Simulation summary

With r2SCAN meta-GGA, we obtain for the (20-1) monoclinic La2 Pd2 Y3 surface (C2/m) (half a layer of La termination above La) a work function of 2.75 eV. Calculations on orthorhombic Ca1 Cu1 Zn4 (Pmma) with r2SCAN meta-GGA yield an electric field gradient Vzz at Ca of 1.33 ×10²¹ V/m², an asymmetry parameter of the electric field gradient at Ca of 0.59, a magnitude of CQ(Ca) of 1.31 MHz, a highest ν_NQR(Ca) of 0.271 MHz, an electric field gradient Vzz at Cu of -1.83 ×10²¹ V/m² and an asymmetry parameter of the electric field gradient at Cu of 1. With r²SCAN+rVV10, we obtain for orthorhombic As1 In1 Se1 (Pnma) a theoretical density of 5.56 g/cm^3, an E_hull (compound itself excluded from the hull) of 41 meV per atom and a cohesive energy of 3.22 eV/atom. Calculations on Ba3MoO6 (R-3) with r2SCAN meta-GGA yield a volume of 18.4 Å³ per atom. With r2SCAN meta-GGA, we obtain for C14 Cu2Cd a free-carrier plasma energy without interband screening of 7.00 eV, a lowest unscreened intraband plasma energy over electric-field directions of 6.43 eV, an energy of the lowest plasmon mode of 10.44 eV, a −Re(ε)/Im(ε) at a wavelength of 633 nm of 2.0, an opaque-surface solar absorptance α_sol of 19 % and a T_vis of a 10 nm film of 37 %. With PET-MAD-S 1.6 (machine-learned potential), we obtain for the (110) surface of Zr2AuZn (P4/mmm) (6.6 Å film) a surface energy of 1.69 J m-2. Calculations on monocarboaluminate (Ca4Al2(CO3)(OH)12·5H2O) with r2SCAN meta-GGA (remark: signs depend on the cell's orientation) yield a second-harmonic generation coefficient d33 of 0.04 pm/V, a second-harmonic generation coefficient d32 of 0.03 pm/V, a second-harmonic generation coefficient d22 of 0.01 pm/V and a second-harmonic generation coefficient d12 of 0.01 pm/V. With r²SCAN+rVV10, we obtain for rhombohedral As1 Eu2 I1 (R-3m) an imaginary part of the interband dielectric function at 3 eV of 4.9 and an imaginary part of the interband dielectric function at 5 eV of 5.7. Calculations on an In vacancy (V_In) in rhombohedral In6 O12 Te1 (R-3) with r²SCAN with HSE06 band edges (remark: further charges may be stable) yield a (+3/+2) thermodynamic transition level above the valence band edge of 0.40 eV, a (+3/+2) thermodynamic transition level below the conduction band edge of 2.47 eV, a (+2/+1) thermodynamic transition level above the valence band edge of 1.09 eV, a (+2/+1) thermodynamic transition level below the conduction band edge of 1.78 eV, a (+1/0) thermodynamic transition level above the valence band edge of 1.76 eV and a (+1/0) thermodynamic transition level below the conduction band edge of 1.11 eV. Calculations on orthorhombic Ca1 Ga2 Rh1 (Cmcm) with r2SCAN meta-GGA yield a shortest Rh–Ga distance of 2.54 Å and a shortest Ca–Rh distance of 2.86 Å. With DFT (PBEsol), we obtain for orthorhombic Cd2 Hg1 S2 Se1 (Imm2) a calculated electronic band gap of 0.19 eV. Calculations on Cu2ZnSiO4 (I-42m) with r2SCAN meta-GGA yield a volume of 11.1 Å³ per atom. With r²SCAN+rVV10 with HSE06 band edges, we obtain for Mo(110) on YAlO3(001) (orthorhombic perovskite structure) an n-type barrier height of 3.03 eV. With DD-RSH-CAM, we obtain for substitutional C on the As site (C_As) in tetragonal As4 Cd1 Ge2 Mg1 (I-4) a (0/−1) thermodynamic transition level above the valence band edge of 0.02 eV and a (0/−1) thermodynamic transition level below the conduction band edge of 1.22 eV. With r2SCAN meta-GGA, we obtain for tetragonal Co1 N1 O1 Zn1 (P4/nmm) (at 600 K) a heat-carrier mean free path (median) of 27 nm, a median vg (heat carriers) of 2.8 km s⁻¹ and a median τph (heat carriers) of 7.8 ps. Calculations on orthorhombic Ag4 In3 Sr2 (Cmce) with r2SCAN meta-GGA yield a density of states at the Fermi level of 0.40 per eV per atom. With r²SCAN shifted to the HSE06 gap, we obtain for rhombohedral Ac1 Al1 H6 (R-3m) a refractive index extrapolated to infinite wavelength of 2.15, an electronic part of the relative permittivity (εel) of 4.62, a RI at 589 nm of 2.23, an optical birefringence (λ → ∞) of 0.032, a 589 nm birefringence of 0.032 and an Abbe number of 21. With r2SCAN meta-GGA, we obtain for Ca on c-BN(110) an interface energy E_int of 2.45 J m-2. With r²SCAN+rVV10, we obtain for normal spinel Mg2SnO4 (Fd-3m) (partner: Ag(111)) a work of adhesion to Ag(111) (r2SCAN+rVV10) of 1.44 J m-2. Calculations on the (100) orthorhombic Hg1 Mg2 Te5 Zn2 surface (Imm2) (6.7 Å film) with HISS yield a calculated electronic band gap of 2.82 eV. With PET-OMat-S (machine-learned potential), we obtain for V2Sn (I4/mmm) (+1% biaxial strain in the (100) plane) a volume of 16.1 Å³ per atom. Calculations on rhombohedral Au6 Cu1 Si1 Sr2 (R-3m) with r2SCAN meta-GGA yield a magnitude of CQ(Cu) of 18.6 MHz, a highest ν_NQR(Cu) of 9.32 MHz, an electric field gradient Vzz at Si of 2.35 ×10²¹ V/m² and an asymmetry parameter of the electric field gradient at Si of 0.02. With r2SCAN meta-GGA, we obtain for orthorhombic B2 Co1 Mn1 (Amm2) an average interband contribution to Im(ε) in the 800–2500 nm range of 26. Calculations on substitutional Ge on the Sb site (Ge_Sb) in trigonal Mn2 Sb2 Sr1 (P-3m1) (1 in 12) with HSE06 hybrid DFT (remark: doubtful: it includes the strain energy of another functional's geometry) yield a ΔE_sub of 1.45 eV. Calculations on trigonal Hg1 S2 Te2 Zn3 (P3m1) with DFT (PBEsol) yield a wavenumber of the lowest-lying optical phonon at the Brillouin zone centre (negative if imaginary) of 15.38 1/cm. With r2SCAN meta-GGA, we obtain for rhombohedral Ca2 O6 Sb1 Y1 (R-3) a magnitude of CQ(O) of 4.29 MHz and a highest ν_NQR(O) of 1.27 MHz. Calculations on hexagonal Cd3 Fe1 Y10 (P63/mmc) with r2SCAN meta-GGA yield a mean Bader charge on yttrium atoms of 0.93 e, a mean Bader charge on iron atoms of -2.97 e and a mean Bader charge on cadmium atoms of -1.93 e. With r2SCAN meta-GGA, we obtain for the (11-20) rhombohedral Cd4 S5 Zn1 surface (R3m) (Cd4 S5 Zn1 termination above Cd4 S5 Zn1) a half the trace of the surface stress tensor (tensile positive) of 0.2 N/m. Calculations on orthorhombic Si5 Sn1 (Cmc21) with DFT-LDA yield an E_form of 0.18 eV/atom. With PET-OMat-S (machine-learned potential), we obtain for hexagonal Ge2 Mg4 Pd1 Pt1 (P-6m2) a wavenumber of the lowest-lying optical phonon at the Brillouin zone centre (negative if imaginary) of 65.76 1/cm. With r²SCAN+rVV10 with HSE06 band edges, we obtain for P-6m2 NbN(10-11) on P63mc CdS(10-10) (remark: this method failed a lab check: a barrier's change between two metals on one substrate) an n-type barrier height of 0.09 eV and a p-type barrier height of 2.11 eV. Calculations on monoclinic O8 Sr2 Zr3 (C2/m) (at 600 K) with r2SCAN meta-GGA yield a frequency ω at which the normalized cumulative κL of 100 nm grains reaches 50% of 67 1/cm and a frequency ω at which the normalized cumulative κL of 100 nm grains reaches 90% of 220 1/cm.